Calculated properties

La3Ag4Ga4 (space group Immm) was studied in DFT (r2SCAN), where its density of states at the Fermi level equals 0.69 per eV per atom.
Within rVV10, NaV2O4 (space group C2/c) is found to have a ΔH_f of -2.39 eV atom⁻¹.